Fe2CoAuN [P4/mmm] / r2SCAN+SOC / orbital moment of Co for c-axis magnetisation: 0.064 Bohr magnetons / orbital moment of N for c-axis magnetisation: 0.004 Bohr magnetons / local orbital moment on Co for spin quantisation along the a axis: 0.057 Bohr magnetons
KNa2Au3P2 [R-3m] / hybrid DFT (HSE06) / frequency of the lowest Γ-point optical mode (negative values denote imaginary frequencies): 31.71 cm^-1
CaScRh [P4/nmm] / DFT (r2SCAN) / D(E_F): 0.45 per eV per atom
Mn5Fe [P-62m], +3.38% shear strain between [11-20] and [1-100] / PET-OMat-S (machine-learned potential) / frequency of the lowest Γ-point optical mode (negative values denote imaginary frequencies): 153.4 cm^-1
Cu2MgO4 [I4_1/a], at 600 K / DFT (r2SCAN) / phonon frequency at which cumulative κ_lat reaches 50% of the total: 79 cm^-1 / phonon frequency at which cumulative κ_lat reaches 90% of the total: 335 cm^-1
Y6SnSe2S3 [C2/m] / DFT (r2SCAN) / Drude plasma frequency: 2.71 eV / √⟨v_F²⟩: 4.58 ×10⁵ m/s / ρ·λ: 32.7 ×10⁻¹⁶ Ω m² / minimum plasma frequency: 2.34 eV / largest principal plasma frequency: 2.97 eV / figure of merit ρλ along the optimal transport axis: 27.9 ×10⁻¹⁶ Ω m²
BaAu8Zn4 [I4/mmm] / DFT (r2SCAN) / Drude plasma frequency: 5.28 eV / √⟨v_F²⟩: 8.57 ×10⁵ m/s / ρ·λ: 15.8 ×10⁻¹⁶ Ω m² / minimum plasma frequency: 4.81 eV / largest principal plasma frequency: 5.50 eV / figure of merit ρλ along the optimal transport axis: 14.7 ×10⁻¹⁶ Ω m²
Sr2BiNbO6 [R-3], on the lattice of Ba2BiNbO6 / DFT-LDA / calculated bandgap energy: 2.07 eV
Sr2PdPt2 [C2/c] / DFT (r2SCAN) / optical reflectivity R at 450 nm: 43 % / optical reflectivity R at 550 nm: 46 % / optical reflectivity R at 633 nm: 47 % / optical reflectivity R at 650 nm: 47 %
MgBeSi2P4 [I-4] / DFT (r2SCAN) / band gap pressure coefficient: -26.1 meV/GPa / calculated hydrostatic deformation potential of the gap (dE_g/dlnV): 2.30 eV / calculated derivative of the smallest direct gap with respect to ln V: 2.30 eV / incompressibility K: 88.0 GPa
NdZnSbO [P4/nmm] / HSE06+D3 (remark: 4f levels left out) / calculated direct gap E_g^dir: 0.84 eV
SrMnO3(100) covered by SrZnF4(001) / r2SCAN+rVV10 with HSE06 band edges / VBM of SrZnF4 relative to SrMnO3: -1.01 eV / CBM of SrZnF4 relative to SrMnO3: 4.70 eV